First-principles data

Li<sub>2</sub>U<sub>4</sub>W<sub>4</sub>O<sub>25</sub> (#15) by DFT-r2SCAN → energy above hull 0.0 meV/atom, cohesive energy 6.43 eV/atom, density 7.12 g/cm³, formation energy with spin-orbit coupling -2.783 eV/atom